Formula	Symmetry	Theory	Reflectance at 450 nm [%]	Reflectance at 550 nm [%]	Reflectance at 633 nm [%]	Reflectance at 650 nm [%]
YSc3S4	Cmmm	DFT-r2SCAN	24	67	81	83